GaSn2Ge2 [I-4] by r²SCAN+rVV10 => unit cell volume (20 atoms) 435.8 Å³, volume per atom 21.79 Å³
La4PTe2S [P2/m] by HSE => unit cell volume 238.9 Å³, number of formula units Z 1
Ba2Pd6AlSb [R-3m] by GGA-PBEsol => unit cell volume (hexagonal axes, 30 atoms) 684.1 Å³
Zr2TaBeB5 [P3m1] by r²SCAN => unit cell volume 91.53 Å³, number of formula units Z 1
In7PAs6 [R3] by GGA-PBEsol => unit cell volume (hexagonal axes) 1167 Å³, number of formula units Z 3, volume per atom 27.78 Å³
DyNi2Si [Pnma] by r²SCAN => unit cell volume (16 atoms) 238.6 Å³
hydrophilite (CaCl2) by GGA-PBEsol => unit cell volume (6 atoms) 163.9 Å³
MoPt [P-6m2] by GGA-PBEsol => unit cell volume 29.98 Å³, number of formula units Z 1